When K<sub>2</sub>PdC<sub>2</sub> [No. 164] is calculated with r2SCAN, the elastic constant C<sub>11</sub> is 40.0 GPa, the elastic constant C<sub>12</sub> is 18.5 GPa, the elastic constant C<sub>13</sub> is 11.3 GPa, the elastic constant C<sub>33</sub> is 263 GPa, the elastic constant C<sub>44</sub> is 5.8 GPa and the elastic constant C<sub>14</sub> is -3.1 GPa.

We ran r2SCAN+rVV10 on TlScSn<sub>2</sub>Cl<sub>8</sub> [No. 2] and found that its calculated direct band gap is 3.22 eV and its calculated SOC-corrected band gap is 3.07 eV.

When Cd<sub>5</sub>ZnS<sub>4</sub>Te<sub>2</sub> [No. 8] is calculated with PBEsol, the calculated band gap is 0.38 eV.

We ran r2SCAN+rVV10 on CaPbMgCl<sub>6</sub> [No. 163] and found that its hole eff. mass (ab plane) is 1.0 m₀ and its m<sub>h</sub>* (∥ c) is 0.81 m₀.

We ran r2SCAN on B<sub>4</sub>AsSb<sub>3</sub> [No. 160] and found that its crystal density is 5.902 g cm⁻³, its nearest-neighbor distance averaged over all atoms is 2.191 Å, its lattice parameter along the a axis is 3.637 Å, its c is 35.61 Å and its B-site bond length averaged over the 4 nearest neighbours is 2.227 Å.

We ran r2SCAN on MgNiPt6 [P4/mmm] and found that its V<sub>zz</sub> at the Mg nucleus is 0.17 ×10²¹ V/m², its Mg-site field-gradient asymmetry parameter is 0.96, its size of the Mg NMR quadrupolar coupling C<sub>Q</sub> is 0.834 MHz, its highest Mg NQR frequency is 0.222 MHz and its V<sub>zz</sub> at the Ni nucleus is -9.13 ×10²¹ V/m².

When EuCr(PO<sub>4</sub>)<sub>2</sub> [No. 15] is calculated with r2SCAN+U, the total magnetic moment per atom is 0.75 Bohr magnetons per atom.

We ran HSE06 with spin–orbit coupling on holes in tialite (aluminium titanate) and found that its thermoelectric power at 300 K and a carrier density of 1e+18 cm⁻³ is 515 μV/K, its thermoelectric power at 300 K and a carrier density of 1e+19 cm⁻³ is 319 μV/K, its thermoelectric power at 300 K and a carrier density of 1e+20 cm⁻³ is 142 μV/K and its thermoelectric power at 300 K and a carrier density of 1e+21 cm⁻³ is 61 μV/K.

When C<sub>4</sub>H<sub>12</sub>N<sub>2</sub>S<sub>2</sub>Zn [No. 15] is calculated with HSE06, the calculated direct band gap is 5.31 eV and the calculated SOC-corrected band gap is 5.20 eV.

When the rhombohedral MoS<sub>2</sub>(0001)/trigonal Si<sub>3</sub>N<sub>4</sub>(10-10) interface is calculated with r2SCAN+rVV10 with HSE06 band edges, the VBO (MoS<sub>2</sub> relative to Si<sub>3</sub>N<sub>4</sub>) is 0.0167 eV and the CBO (MoS<sub>2</sub> relative to Si<sub>3</sub>N<sub>4</sub>) is -4.72 eV.

When the (01-12) surface of Ba<sub>3</sub>NiTa<sub>2</sub>O<sub>9</sub> (barium nickel tantalate) [No. 164] (terminated by half a plane of O, with Ba beneath) is calculated with r2SCAN+U, the filled surface-state position with respect to the VB maximum is 0.11 eV, the empty surface state depth below E<sub>C</sub> is 0.45 eV and the average surface stress (f<sub>xx</sub> + f<sub>yy</sub>)/2 (positive in tension) is 0.9 N/m.

When Ba<sub>2</sub>V<sub>3</sub>O<sub>9</sub> [No. 4] is calculated with r2SCAN, the calculated band gap is 1.17 eV.

We ran r2SCAN with HSE06 band edges on a v<sub>Pt</sub> center in Ba<sub>3</sub>ZnPtO<sub>6</sub> [No. 167] (remark: further charges may be stable) and found that its no-phonon line energy for electron trapping by the defect in charge state -3 is 2.72 eV, its lattice relaxation energy for electron capture by the -3 charge state is 0.78 eV, its average vibrational quantum for electron capture by a centre of charge -3 is 67 meV, its lower limit on the Huang–Rhys factor for electron capture by a center of charge -3 is 11.7, its configuration-coordinate crossing-point barrier for electron capture by the -3 charge state is 1.21 eV and its emission peak energy for radiative electron capture in charge state -3 is 1.94 eV.

We ran PBEsol on CsAg<sub>7</sub>Bi<sub>8</sub>F<sub>32</sub> [No. 139] and found that its heat of formation is -1.97 eV/atom.

We ran PBEsol on V<sub>3</sub>Mn<sub>2</sub>Fe [No. 123] and found that its compression modulus is 259 GPa.

We ran r2SCAN on Eu(IO<sub>3</sub>)<sub>2</sub> [No. 15] and found that its absolute local spin moment on Eu including SOC is 6.63 μB.